GGA-PBEsol gives Hg₃Se₅Zn₂ (Cm) a cell volume of 522.6 Å³, a number of formula units Z of 2 and a volume per atom of 26.13 Å³.

PET-OMat-S (machine-learned potential) gives CuPt (P4/mmm) a cell volume (Z = 1) of 27.63 Å³.

PET-OMAD-S (machine-learned potential) predicts that Hg₂STe₃Zn₂ (Cm) has a cell volume of 460.9 Å³ and a number of atoms in the cell of 16.

r2SCAN+U predicts that Ag4Mn3O8 (R32) has a cell volume (hexagonal axes) of 2119 Å³, a number of atoms in the cell of 180 and a volume per atom of 11.77 Å³.

HSEsol predicts that MoO₇SeZn₂ (P2₁) has a cell volume (Z = 2) of 301.0 Å³.

GGA-PBEsol gives Ge₂SSe₂Sn (P3̄m1) a cell volume (Z = 1) of 132.8 Å³.

r²SCAN gives OTi₆ (P3̄1m) a cell volume (7 atoms) of 107.0 Å³ and a volume per atom of 15.29 Å³.

HSE gives BiLi₂MgPbSc (R3m) a cell volume (hexagonal axes) of 465.1 Å³ and a number of atoms in the cell of 18.

r²SCAN predicts that Na2Cu2TeO6 (C2/m) has a cell volume of 269.8 Å³ and a number of formula units Z of 2.

MACE-MPA-0 (machine-learned potential) gives CN₃Nb₄ (Cmmm) a cell volume (16 atoms) of 177.7 Å³ and a volume per atom of 11.10 Å³.

r2SCAN+rVV10 predicts that GaGeIO₆ (P312) has a cell volume (Z = 1) of 109.8 Å³.

rVV10 predicts that Se₅TeZr₃ (P3m1) has a cell volume (9 atoms) of 242.2 Å³.

r²SCAN gives MgN₂Ni₆Zn (Fm3̄m) a cell volume of 422.0 Å³ and a number of formula units Z of 4.

rev-vdW-DF2 predicts that ZrS2I2 (P-1) has a cell volume of 303.9 Å³, a number of atoms in the cell of 10 and a volume per atom of 30.39 Å³.

r²SCAN predicts that CoCu₂Sn (P6̄m2) (remark: not the ground state; doubtful: the run may have ended in a false, metastable or unconverged electronic or spin state) has a cell volume (Z = 1) of 65.15 Å³.

GGA-PBEsol predicts that SSe₂TeZn₄ (Amm2) has a cell volume of 365.9 Å³, a number of formula units Z of 2 and a volume per atom of 22.87 Å³.